Crystal  Symmetry  Method  Result
Nb2PtPdSi2  Pmn21  DFT-PBEsol  unit-cell volume (12 atoms) 178.6 Å³
β-ZrSi  Cmcm  r2SCAN+D3(BJ)-ATM  unit-cell volume 139.5 Å³; number of atoms in the cell 8
BaNiPdP4  I-4m2  r2SCAN+rVV10  unit-cell volume 259.2 Å³; number of formula units Z 2; volume per atom 18.51 Å³
UB2O6  C2/c  DFT-PBEsol  unit-cell volume 470.2 Å³; number of formula units Z 4
trigonal TiV5  P-3m1, no. 164  AM05  unit-cell volume 80.88 Å³; number of atoms in the cell 6
cubic CsZnSb  F-43m, no. 216  DFT (r2SCAN)  unit-cell volume (Z = 4) 423.6 Å³
monoclinic HfZrSeTe5  Pm, no. 6  r2SCAN+D3(BJ)  unit-cell volume 227.7 Å³; number of atoms in the cell 8
cubic La3Ga3Ir2O12  Ia-3d, no. 230  DFT (r2SCAN)  unit-cell volume 2085 Å³; number of formula units Z 8
fluorite-type samarium dihydride  -  DFT (r2SCAN)  unit-cell volume (12 atoms) 171.7 Å³; volume per atom 14.31 Å³
monoclinic silver(II,III) oxide  P2_1/c, no. 14  DFT-PBEsol  unit-cell volume 180.2 Å³; number of atoms in the cell 14; volume per atom 12.87 Å³
orthorhombic HfVSe4  Cmmm, no. 65  DFT-PBEsol  unit-cell volume (12 atoms) 273.8 Å³; volume per atom 22.82 Å³
Na2CdZn3AlGaS8  P1  DFT (r2SCAN)  unit-cell volume 352.0 Å³; number of formula units Z 1
Cs2AgBiCl6 double perovskite  Fm-3m  DFT (r2SCAN)  unit-cell volume 1263 Å³; number of formula units Z 4
triclinic Lu2NbO5(OH)  P1, no. 1  DFT (r2SCAN)  unit-cell volume 362.1 Å³; number of formula units Z 3; volume per atom 12.07 Å³
hexagonal ordered Hf0.75Zr0.25C  P-6m2, no. 187  DFT (r2SCAN)  unit-cell volume (8 atoms) 100.7 Å³
tetragonal Y3HfRh4  P4/mmm, no. 123  DFT (r2SCAN)  unit-cell volume (8 atoms) 154.1 Å³
Ir3Zn4  P63/m  DFT (r2SCAN)  unit-cell volume (14 atoms) 194.2 Å³
monoclinic InSiS3  C2/m, no. 12  DFT (LDA)  unit-cell volume (Z = 4) 417.6 Å³
AsSBr  P21/m  PET-OMat-S+D3(BJ) (machine-learned potential)  unit-cell volume 150.9 Å³; number of formula units Z 2
marcasite-type ruthenium diphosphide  Pnnm, no. 58  PET-MAD-S 1.6 (machine-learned potential)  unit-cell volume 87.84 Å³; number of atoms in the cell 6
monoclinic Ga3Al5N8  Cm, no. 8  PET-OMat-S (machine-learned potential)  unit-cell volume 353.4 Å³; number of formula units Z 2
orthorhombic ordered TaSi0.5Ge1.5  Amm2, no. 38  PET-OMat-S (machine-learned potential)  unit-cell volume 192.6 Å³; number of atoms in the cell 12
monoclinic Bi2Sb4SeTe8  Cm, no. 8  PET-OMat-S+D3(BJ) (machine-learned potential)  unit-cell volume 960.7 Å³; number of atoms in the cell 30
tetragonal Cu2GaTlS4  I-42m, no. 121  DFT-PBEsol  unit-cell volume 318.8 Å³; number of formula units Z 2; volume per atom 19.92 Å³
monoclinic CaPt2B2  C2/m, no. 12  DFT-PBEsol  unit-cell volume (10 atoms) 168.4 Å³
cubic Na6MgCH4Cl8  F-43m, no. 216  DFT (r2SCAN)  unit-cell volume 1515 Å³; number of atoms in the cell 80
wurtzite cuprous chloride  P6_3mc, no. 186  PBE+U  unit-cell volume 81.27 Å³; number of formula units Z 2
RuAl2Si  R-3m  DFT (r2SCAN)  unit-cell volume (hexagonal axes) 1191 Å³; number of atoms in the cell 72
tetragonal LaCuPS  P4/nmm, no. 129  DFT-PBEsol  unit-cell volume 146.9 Å³; number of formula units Z 2
hexagonal Ba8Zn7Tc(CO3)8F16  P-6, no. 174  DFT (r2SCAN)  unit-cell volume 810.9 Å³; number of atoms in the cell 64
tetragonal cesium superoxide  -  PBE+D3  unit-cell volume 151.6 Å³; number of formula units Z 2
NaSmO2  I41/amd  DFT-PBEsol  unit-cell volume (16 atoms) 228.3 Å³; volume per atom 14.27 Å³